DFT results

At the HSE06 level, Pt₂Rb₄S₂TeSe in Cm, No. 8 shows a cell volume of 594.4 Å³ and a number of atoms in the cell of 20.